crystal, space group, theory, result
Ba₂Cu₂SbAs, P6̄m2, r2SCAN+rVV10, elastic constant C11 107 GPa; elastic constant C12 34.1 GPa; elastic constant C13 34.7 GPa; elastic constant C33 79.9 GPa; elastic constant C44 34.1 GPa
Ba6BiP3, P21/m, r2SCAN+rVV10, elastic constant C46 -0.6 GPa
ZrV₆Ga₆, Immm, r2SCAN, elastic constant C44 59.7 GPa; elastic constant C55 62.6 GPa; elastic constant C66 52.3 GPa
Ag₃TiF₇, R3m, r2SCAN, elastic constant C11 91.3 GPa; elastic constant C12 53.9 GPa; elastic constant C13 59.0 GPa; elastic constant C33 111 GPa; elastic constant C44 20.5 GPa; elastic constant C14 7.1 GPa
MgZnO2, Pmc21, r2SCAN, elastic constant C11 209 GPa; elastic constant C12 114 GPa; elastic constant C13 103 GPa; elastic constant C22 201 GPa; elastic constant C23 102 GPa; elastic constant C33 185 GPa
MgBeSi₂As₄, I4̄, r2SCAN, elastic constant C11 114 GPa; elastic constant C12 50.1 GPa; elastic constant C13 54.6 GPa; elastic constant C33 115 GPa; elastic constant C44 56.4 GPa; elastic constant C66 52.4 GPa
AgRhF₅, C2/c, r2SCAN, elastic constant C46 1.2 GPa
Y₄AgTe₂Se, P2/m, r2SCAN+rVV10, elastic constant C46 20.9 GPa